Simulation summary

Q: What does r²SCAN+rVV10 shifted to the HSE06 gap give for Ba4 In1 Te5 [I4]?
A: The refractive index perpendicular to the c axis at 589 nm is 2.73 and the c-axis refractive index at 589 nm is 2.36.